| Crystal | Space group | Case | Theory | Remark | Result | lab value |
|---|---|---|---|---|---|---|
| beta-LiAsSe2 | - | - | r²SCAN | - | most intense Raman peak 175 cm^-1; % of total integrated Raman intensity in the dominant peak 18; scattering efficiency per unit path length and solid angle of the strongest Raman peak 44000 ×10⁻⁹ per cm per sr; total Raman scattering efficiency 250000 ×10⁻⁹ per cm per sr; average electronic contribution to the dielectric constant 9.40 | - |
| 1T-HfTe2 | - | calculated at 600 K | r2SCAN+rVV10 | - | frequency at 50% cumulative lattice thermal conductivity 37 cm^-1; frequency at 90% cumulative lattice thermal conductivity 101 cm^-1 | - |
| Sr3LaAu4 | Im-3m | - | r²SCAN | - | unscreened Drude plasma energy 5.47 eV; lowest-energy plasmon 2.58 eV; spectral width of the transmission window above the plasmon 0.00 eV; plasmonic FOM (−Re ε/Im ε) at 633 nm 1.9; total solar absorptance of an opaque surface 36 %; visible light transmittance of a 10 nm film 68 % | - |
| La2Ru3Ge5 | Ibam | n-type conduction | r2SCAN+SOC | The undoped crystal's own electrons and holes change the coefficient by 10 μV/K or more up to 10²¹ per cm³ at 300 K, up to 10²¹ at 600 K and up to 10²¹ at 900 K, and the second set's often at heavier doping and lower temperature too. Those values, of which some even have their sign reversed, hang on the overlap, and on giving electrons and holes the same relaxation time. HSE06 gives these bands no gap | S at carrier concentration 1e+18 cm⁻³ and T = 300 K 21 uV/K; S at carrier concentration 1e+19 cm⁻³ and T = 300 K 20 uV/K; S at carrier concentration 1e+20 cm⁻³ and T = 300 K 11 uV/K; S at carrier concentration 1e+21 cm⁻³ and T = 300 K -33 uV/K | - |
| PdIrTe4 | P2/m | - | r2SCAN+rVV10 | - | G 30.9 GPa; elastic modulus 79.1 GPa; Poisson's coefficient ν 0.28; crystal density 9.12 g/cm3; bulk modulus of elasticity 55.5 GPa; Ranganathan–Ostoja-Starzewski anisotropy index 1.1 | - |
| Y3C2 | R-3m | -1.6% (11-20) biaxial strain | GGA-PBEsol | - | near-Fermi-level density of states (DOS, window half-width ≈ 0.2 eV) 0.399 states/eV per atom; E_strain 4.327 meV per atom; mean biaxial stress (tension positive) -2.121 GPa | - |
| FeS | Pnma | - | r2SCAN+rVV10 | - | crystal density 3.93 g/cm3; energy of cohesion 4.49 eV atom⁻¹; DOS at E_F 0.526 per eV per atom | FeS (NiAs type, P63/mmc): cohesive energy 4.14 eV per atom; FeS (troilite, P-62c): density 4.8 g/cm³ |
| PbPtF6 | R-3m | holes | HSE06+SOC | - | S at carrier concentration 1e+18 cm⁻³ and T = 300 K 730 uV/K; S at carrier concentration 1e+19 cm⁻³ and T = 300 K 532 uV/K; S at carrier concentration 1e+20 cm⁻³ and T = 300 K 333 uV/K; S at carrier concentration 1e+21 cm⁻³ and T = 300 K 135 uV/K | - |
| Mn2Si | P-62m | - | r²SCAN | - | nearest-neighbour bond length d(Mn–Si) 2.34 angstrom | - |
| Ba4Eu4Zn3PtO15 | P63mc | - | HSE06 | - | calculated smallest direct band-gap energy E_g,dir 2.00 eV | - |
| Pb3Cu3(PO4)4 | C2/c | - | r²SCAN | - | heat of formation -1.9 eV atom⁻¹ | - |
| interface of Ge with AlAs1−xPx (x = 0.3125), coherently strained to (110)-oriented ZnSe | - | - | HSE06+SOC | - | band offset VBM(first layer) − VBM(second layer) 1.363 eV; calculated E_g(first layer) 0.713 eV; calculated E_g(second layer) 1.985 eV | - |